Simulation summary

Hf3SnS8 (P2/m) | SevenNet-l3i5+D3(BJ) (machine-learned potential) | unit cell volume: 261.7 Å³ | number of atoms in the cell: 12
CuMoF6 (P-1) | r2SCAN+U | unit cell volume: 103.0 Å³ | number of atoms in the cell: 8 | volume per atom: 12.88 Å³
K2TaNbO6 (Fm-3m) | DFT (PBE) | cell volume: 521.2 Å³ | number of formula units Z: 4
BaHfS3 (barium hafnium sulfide) (P4/mbm) | r2SCAN meta-GGA | cell volume V (Z = 2): 246.8 Å³